r2SCAN run on Al1 C2 Cu1 Mn4 (space group P-6m2) finished: magnitude of C_Q(Al) = 9.06 MHz, max. NQR freq. (Al) = 2.72 MHz, electric field gradient V_zz at C = 0.36 ×10²¹ V/m², EFG asymmetry parameter η at the C site = 0.00
r2SCAN run on F5 K1 Na1 Y1 (space group C2/c) finished: magnitude of C_Q(Na) = 2.43 MHz, max. NQR freq. (Na) = 1.28 MHz, electric field gradient V_zz at Y = 6.51 ×10²¹ V/m², EFG asymmetry parameter η at the Y site = 0.88
r2SCAN run on TaCoRuIr (space group Pmmm) finished: magnitude of C_Q(Co) = 23.4 MHz, max. NQR freq. (Co) = 4.83 MHz, electric field gradient V_zz at Ru = 4.03 ×10²¹ V/m², magnitude of C_Q(Ru) = 44.9 MHz, max. NQR freq. (Ru) = 13.2 MHz
r2SCAN run on Ca1 In2 La1 Pd4 (space group P-6m2) finished: magnitude of C_Q(La) = 40.8 MHz, max. NQR freq. (La) = 8.74 MHz, electric field gradient V_zz at In = 18.7 ×10²¹ V/m², EFG asymmetry parameter η at the In site = 0.00, magnitude of C_Q(In) = 348 MHz, max. NQR freq. (In) = 58.0 MHz
r2SCAN run on Al2 Ba1 Cu4 (space group I4/mcm) finished: magnitude of C_Q(Cu) = 14.3 MHz, max. NQR freq. (Cu) = 7.28 MHz, electric field gradient V_zz at Al = -2.06 ×10²¹ V/m², EFG asymmetry parameter η at the Al site = 0.14, magnitude of C_Q(Al) = 7.29 MHz, max. NQR freq. (Al) = 2.18 MHz
r2SCAN run on Al1 Cr1 V3 (space group C2/m) finished: magnitude of C_Q(Al) = 5.29 MHz, max. NQR freq. (Al) = 1.54 MHz
r2SCAN+rVV10 run on Br6 Cu1 Rb2 Rh1 (space group P-3m1) finished: magnitude of C_Q(Br) = 260 MHz, max. NQR freq. (Br) = 132 MHz
r2SCAN run on F7 Mg2 Na1 Sr1 (space group Imma) finished: magnitude of C_Q(Sr) = 41.9 MHz, max. NQR freq. (Sr) = 6.87 MHz
r2SCAN run on Ba1 Cu1 Mn1 Se3 (space group Cmcm) finished: magnitude of C_Q(Cu) = 7.46 MHz, max. NQR freq. (Cu) = 3.82 MHz, electric field gradient V_zz at Mn = 1.55 ×10²¹ V/m², EFG asymmetry parameter η at the Mn site = 0.50, magnitude of C_Q(Mn) = 12.4 MHz, max. NQR freq. (Mn) = 3.56 MHz
r2SCAN run on Co1 In1 Sc2 (space group P4/mmm) finished: magnitude of C_Q(Co) = 31.7 MHz, max. NQR freq. (Co) = 6.78 MHz, electric field gradient V_zz at In = -7.08 ×10²¹ V/m², EFG asymmetry parameter η at the In site = 0.00, magnitude of C_Q(In) = 132 MHz, max. NQR freq. (In) = 22.0 MHz
r2SCAN run on Ag1 Mg1 Sr1 Zn2 (space group Imm2) finished: magnitude of C_Q(Mg) = 2.13 MHz, max. NQR freq. (Mg) = 0.623 MHz, electric field gradient V_zz at Ag = -5.86 ×10²¹ V/m², EFG asymmetry parameter η at the Ag site = 0.91
r2SCAN+U run on Co1 Fe1 O6 Sr2 (space group Cmmm) finished: magnitude of C_Q(Co) = 125 MHz, max. NQR freq. (Co) = 26.8 MHz, electric field gradient V_zz at Fe = -4.43 ×10²¹ V/m², EFG asymmetry parameter η at the Fe site = 0.32
r2SCAN run on Cu1 Ga4 Pd1 Sr2 (space group Amm2) finished: magnitude of C_Q(Cu) = 11.7 MHz, max. NQR freq. (Cu) = 6.55 MHz
r2SCAN+rVV10 run on Al1 Nb4 Se4 Te4 (space group F-43m) finished: magnitude of C_Q(Nb) = 29.1 MHz, max. NQR freq. (Nb) = 4.78 MHz, electric field gradient V_zz at Te = 15.7 ×10²¹ V/m², EFG asymmetry parameter η at the Te site = 0.00, electric field gradient V_zz at Se = -3.35 ×10²¹ V/m², EFG asymmetry parameter η at the Se site = 0.44
r2SCAN run on ZrPd7As2 (space group I4/mmm) finished: magnitude of C_Q(As) = 28.6 MHz, max. NQR freq. (As) = 14.3 MHz
r2SCAN+rVV10 run on CoPd2Te6 (space group P-31m) finished: magnitude of C_Q(Pd) = 30.8 MHz, max. NQR freq. (Pd) = 9.25 MHz, electric field gradient V_zz at Te = -16.5 ×10²¹ V/m², EFG asymmetry parameter η at the Te site = 0.76
r2SCAN run on Ag4 Ba2 Ga1 In3 (space group P-4m2) finished: magnitude of C_Q(Ga) = 13.3 MHz, max. NQR freq. (Ga) = 6.64 MHz
r2SCAN+rVV10 run on Al1 Br7 Zr1 (space group Pc) finished: magnitude of C_Q(Zr) = 21.3 MHz, max. NQR freq. (Zr) = 6.09 MHz
r2SCAN+U run on CrTiO4 (space group P21/c) finished: magnitude of C_Q(Ti) = 19.4 MHz, max. NQR freq. (Ti) = 4.11 MHz
r2SCAN run on B1 Ta1 Ti1 (space group Cmcm) finished: magnitude of C_Q(Ta) = 532 MHz, max. NQR freq. (Ta) = 105 MHz, electric field gradient V_zz at B = -0.28 ×10²¹ V/m², EFG asymmetry parameter η at the B site = 0.83, magnitude of C_Q(B) = 0.277 MHz, max. NQR freq. (B) = 0.154 MHz
r2SCAN run on CsReO2Cl4 (space group P21/c) finished: magnitude of C_Q(Re) = 1304 MHz, max. NQR freq. (Re) = 356 MHz
r2SCAN+rVV10 run on GaGeCl (space group Cmcm) finished: magnitude of C_Q(Ge) = 5.94 MHz, max. NQR freq. (Ge) = 0.988 MHz, electric field gradient V_zz at Cl = -13.8 ×10²¹ V/m², EFG asymmetry parameter η at the Cl site = 0.85, magnitude of C_Q(Cl) = 27.3 MHz, max. NQR freq. (Cl) = 15.2 MHz
r2SCAN run on La1 Ni1 Ru1 Si2 (space group I-4m2) finished: magnitude of C_Q(Ni) = 9.31 MHz, max. NQR freq. (Ni) = 4.66 MHz, electric field gradient V_zz at Ru = -5.55 ×10²¹ V/m², EFG asymmetry parameter η at the Ru site = 0.00, magnitude of C_Q(Ru) = 61.7 MHz, max. NQR freq. (Ru) = 18.5 MHz
r2SCAN+U run on Cs2LiTiF6 (space group C2/m) finished: magnitude of C_Q(Li) = 0.136 MHz, max. NQR freq. (Li) = 0.072 MHz, electric field gradient V_zz at Ti = 9.77 ×10²¹ V/m², EFG asymmetry parameter η at the Ti site = 0.36, magnitude of C_Q(Ti) = 58.4 MHz, max. NQR freq. (Ti) = 12.3 MHz